Calculated properties

We ran r2SCAN+rVV10 on Ba2N (dibarium nitride) (No. 164) and found that its interband ε2 (3 eV) is 7.1 and its interband ε2 (5 eV) is 2.8.
We ran r2SCAN meta-GGA on Sc8Ge3Te4S (R-3m) and found that its field gradient Vzz (Ge) is 0.70 ×10²¹ V/m², its field gradient's asymmetry (Ge) is 0.12, its quadrupole coupling size (Ge) is 3.33 MHz, its highest NQR line (Ge) is 0.554 MHz, its field gradient Vzz (S) is -0.27 ×10²¹ V/m² and its field gradient's asymmetry (S) is 0.00.
We ran SevenNet-l3i5 (machine-learned potential) on MnRuP4 (P2/m) (remark: without LO-TO splitting) and found that its top optical phonon is 415 cm-1.
We ran r2SCAN+rVV10 on Ba3Pd2As3 (No. 63) and found that its absorption of a small sphere in water (400 to 700 nm) is 14 μm²/μm³ and its absorption of a small sphere in water (700 to 1350 nm) is 5.2 μm²/μm³.